First-principles data

With r2SCAN + spin-orbit coupling, we obtain for FeMn3V4 (No. 47) a magnetocrystalline anisotropy coefficient of 0.053 MJ/m³, a magnetocrystalline anisotropy energy of 0.0044 meV per magnetic atom and a spin-only magnetisation of 0.16 T.